formula & symmetry & case & method & result \\
\hline
monoclinic gallium oxide & - & S_O-N_O pair & HSE06 & binding energy (positive if they attract) (Fermi level at mid-gap) 1.35 eV; binding energy (positive if they attract) (Fermi level at the conduction band's bottom) 0.04 eV; binding energy (positive if they attract) (between neutral defects) 0.03 eV \\
cubic Ti₃AlN & #221 & - & r²SCAN & net magnetic moment 0.00 μB per atom \\
VP4 & C2/c & - & r²SCAN & electron density of states mass 2.1 m_e; effective density of conduction states at 300 K 7.7e+19 per cm³; distance to the next conduction band of its spin 0.04 eV; hole mass 0.94 m_e; hole density of states mass 1.0 m_e; effective density of valence states at 300 K 2.6e+19 per cm³ \\
monoclinic Eu(NO₃)(OH)₂ & #4 & - & r2SCAN+rVV10 & calculated band gap 0.63 eV \\